Computed values

MgZr<sub>2</sub>In<sub>4</sub>Sn (I4/mmm, No. 139) by r²SCAN -> cell volume V (Z = 2) 355.5 Å³
HfCl<sub>2</sub> (Pnma, No. 62) by PBE -> cell volume V (Z = 4) 309.6 Å³